YCu₅ in contact with GaN(10-10); r2SCAN with HSE06 band edges (remark: this method failed its lab check); n-type Schottky barrier: 1.03 eV; p-type Schottky barrier: 2.13 eV
rhombohedral Li₂PaPt₂ in R-3m; DFT-r2SCAN; computed band gap with SOC: 0.00 eV